formula & space group & system & method & remark & result \\
\hline
BaSrMg₂F₈ & I-4, no. 82 & - & r2SCAN & - & electron–LO-phonon coupling constant α_e 5.62; mean LO phonon frequency ω_LO 36 meV \\
cesium hexafluorozirconate & P-3m1, no. 164 & Sc replacing Zr & HSE06 & further charges may be stable & charge-state transition level (0/−) referenced to the VBM 2.12 eV; charge-state transition level (0/−) under the CBM 7.10 eV \\
SmAgPb & P6₃mc, no. 186 & - & HSE06 & - & undoped electrical conductivity over relaxation time at room temperature 66 ×10¹⁸ per Ω m s; undoped electrical conductivity over relaxation time at 600 K 67 ×10¹⁸ per Ω m s; undoped electrical conductivity over relaxation time at 900 K 68 ×10¹⁸ per Ω m s \\
BaSrPt(11-20) slab & P3m1, no. 156 & slab thickness = 6.6 Å & PBEsol & - & specific surface energy 0.60 J/m² \\
orthorhombic YCuS₂(100) covered by hexagonal Zr(10-11) & - & - & r²SCAN+rVV10 & this method failed a lab check: work of separation & work of separation (WoS) 1.80 J/m² \\
MgMn₂SSe₂ & Imm2, no. 44 & - & PBEsol & not the ground state & lowest optical phonon frequency at Γ (imaginary shown as negative) 53.76 cm-1 \\
strontium zinc oxide & Pnma, no. 62 & - & r2SCAN & - & ε_inf 3.88; vibrational part of the static dielectric constant 9.27; refractive index (RI) 1.97; optical birefringence 0.049; sub-gap reflectivity R 0.107; electronic polarizability 6.43 Å³ per formula unit \\
Ru(0001) on V-ended VB2(0001) (aluminium diboride structure) & - & - & r²SCAN+rVV10 & - & interfacial cleavage energy 6.06 J/m²; metal–substrate work of adhesion W_a (not exceeding 2σ_metal) 6.06 J/m²; Young–Dupré contact angle 30 degrees; equilibrium interfacial distance d_0 2.14 angstrom \\
SrBiS₂F & P4/nmm, no. 129 & mobile holes (h⁺) & HSE06 with spin–orbit coupling & - & peak thermoelectric power factor per relaxation time at room temperature 16 ×10¹⁰ W/(m K² s); peak thermoelectric power factor per relaxation time at 600 K 24 ×10¹⁰ W/(m K² s); peak thermoelectric power factor per relaxation time at 900 K 34 ×10¹⁰ W/(m K² s) \\
CsYIn₂Br₆ & R3, no. 146 & - & PET-OMat-S (machine-learned potential) & without LO-TO splitting & highest optical phonon frequency at Γ 168 cm-1 \\
double perovskite Pr₂MgIrO₆ & - & - & r2SCAN & - & shear modulus of elasticity 65.1 GPa; Young's modulus 173 GPa; Poisson's ratio σ 0.33; density ρ 8.02 g/cm³; bulk modulus (K) 167 GPa; universal anisotropy 0.99 \\
Y₂Pd₂Al & Immm, no. 71 & - & r2SCAN & - & average Y Bader charge 1.63 e; average Pd Bader charge -1.88 e; average Al Bader charge 0.49 e \\